First-principles data

| formula | space group | case | functional | remark | theoretical VBM–CBM gap [eV] | measured |
|---|---|---|---|---|---|---|
| DyZrP<sub>2</sub> | R-3m, rhombohedral | - | r²SCAN | 4f levels left out | 0.00 | - |
| antiperovskite La<sub>3</sub>SnN | - | - | r²SCAN | - | 0.00 | - |
| krypton (Kr) | P6<sub>3</sub>/mmc, hexagonal | at 4 GPa | HSEsol | - | 8.79 | Kr (solid, Fm-3m) at ambient pressure: band gap 11.7 eV |
| W6PtAl | Pm-3 | - | HSE06 | - | 0.00 | - |